With r2SCAN meta-GGA, we obtain for Na2ZrGe2O7 in #15 a net magnetic moment of 0.00 μB/formula unit.